{"compound": "C12H8MnN8", "space_group": "P21", "method": "r²SCAN+rVV10", "bulk modulus K [GPa]": 17}